Computed values

strained cells' stresses (r2SCAN+rVV10) gives Al1 Ge1 Te3 (No. 162) a longitudinal elastic constant c_l (input to AMSET) of 51 GPa. r2SCAN predicts that Cu2 Hf1 Zn10 (No. 69) has a main component V_zz of the EFG tensor at Hf of -5.72 ×10²¹ V/m², a (V_xx − V_yy)/V_zz at the Hf site of 0.03, a size of the Hf NMR quadrupolar coupling C_Q of 466 MHz, a frequency of the uppermost Hf NQR line of 99.8 MHz, a main component V_zz of the EFG tensor at Cu of -1.52 ×10²¹ V/m² and a (V_xx − V_yy)/V_zz at the Cu site of 0.91. r2SCAN gives O6 Pd1 Pt2 Sr1 (No. 65) (300 K) a lattice thermal conductivity along the a axis of 35 W m⁻¹ K⁻¹, a κ_L,b of 30 W m⁻¹ K⁻¹ and a lattice part of the thermal conductivity along c of 51 W m⁻¹ K⁻¹. r2SCAN with independent particles and HSE06's gap, at 589 nm predicts that Ba2 O6 Po1 Zr1 (No. 225) has a birefringence Δn at 589 nm for a photon energy below the direct gap of 0.000 and a sub-direct-gap refractive index n(589 nm) of 2.25. r2SCAN gives Ag4 Mg1 Sn1 (No. 65) an Ag 4d PDOS at E_F (states/eV/Ag atom) of 0.042, a Sn 5s PDOS at E_F (states/eV/Sn atom) of 0.065 and a Sn 5p PDOS at E_F (states/eV/Sn atom) of 0.58. r2SCAN predicts that HoIr2 (Fd-3m) has a σ_abs/V for a small spherical nanoparticle in water at λ = 400–700 nm of 11 μm²/μm³ and a σ_abs/V for a small spherical nanoparticle in water at λ = 700–1350 nm of 3.2 μm²/μm³. DD-RSH-CAM predicts that a Nb-on-Mo substitution (NbMo) in Ba1 Mo4 O16 P2 (No. 121) has an E(+1/0) - E_VBM of 1.32 eV, an E_CBM - E(+1/0) of 3.14 eV, an E(0/−1) - E_VBM of 3.50 eV and an E_CBM - E(0/−1) of 0.96 eV. r2SCAN with HSE06 band edges gives a vacancy on the In sublattice (VIn) in indium antimonate (No. 14) (Δμ at the growth limit of lowest defect ΔH_f) a defect formation energy at the valence band maximum (q = -3) of 11.70 eV. r2SCAN gives beta-silicon carbide a Frohlich mass (hole) of 0.91 m₀ and a Fröhlich-model mass m* of conduction electrons of 0.31 m₀. HSE06 predicts that ScGeTaO6 (P42nm) has a calculated lowest direct bandgap of 4.06 eV, a calculated E_g^SOC of 4.06 eV and a calculated direct gap E_g,dir with spin-orbit coupling included of 4.06 eV. r2SCAN gives Au2 Pd3 Sb1 (No. 65) a heat of formation of -0.2 eV per atom. HSE06 gives the O 1s core level of Cu2 O3 Sr1 (No. 65) a binding energy E_B (E_VBM = 0) of 527.07 eV. r2SCAN with HSE06 band edges predicts that a vanadium-on-Sc substitution in scandium molybdate (No. 60) (Δμ at the growth limit of lowest defect ΔH_f) (remark: further charges may be stable) has a defect formation energy at the valence band maximum (q = +2) of -4.41 eV, a defect formation energy at the valence band maximum (q = +1) of -2.49 eV, a defect formation energy at the valence band maximum (q = 0) of 0.29 eV and a defect formation energy at the valence band maximum (q = -1) of 4.36 eV. r2SCAN+rVV10 shifted to the HSE06 gap predicts that Al2 K3 Sb3 (No. 63) has an a-axis refractive index at 589 nm of 3.57, a refractive index for 589 nm light polarised parallel to the b-axis of 2.96 and a RI at 589 nm (along c) of 3.48. r2SCAN + SOC predicts that holes in ordered ZnSe0.75S0.25 (No. 215) has a maximum PF/τ at room temperature with a Seebeck coefficient of at least 100 μV/K in magnitude of 7.4 ×10¹⁰ W/(m K² s). r2SCAN with HSE06 band edges predicts that an Al-on-Si substitution (AlSi) in chalcopyrite beryllium silicon nitride (Δμ at the growth limit of lowest defect ΔH_f) (remark: further charges may be stable) has a formation energy with the Fermi level at midgap of 1.24 eV. PBEsol predicts that C1 Cr1 Fe2 Sn1 (No. 123) has a lowest optical-branch frequency at the BZ center (negative for an imaginary mode) of 103.3 cm^-1. r2SCAN gives In3 Sc4 Zn1 (No. 123) a bulk modulus K of 74 GPa. r2SCAN+rVV10 gives the (210) surface of GaSb3O6 (P21/c) a surface IP of 6.0 eV. r2SCAN gives Nb3 Sc2 Si4 (No. 62) a resistivity–mean free path product along the worst axis of 57.5 ×10⁻¹⁶ Ω m². r2SCAN predicts that Er3 Pt1 (No. 62) has an average Bader volume per Er atom of 23.1 Å^3 and an average Bader volume per Pt atom of 36.1 Å^3. PBEsol predicts that Au4 Pd3 (No. 71) has a heat of formation of -0.1 eV per atom. strained cells' stresses (r2SCAN) gives S1 Se2 (No. 5) (temperature: 600, bands: hse06, carriers: holes, doping: 19) a longitudinal elastic constant c_l (input to AMSET) of 22 GPa. r2SCAN predicts that Au4 Hf1 V1 (No. 123) has an absolute local spin moment on V including SOC of 2.24 μ_B.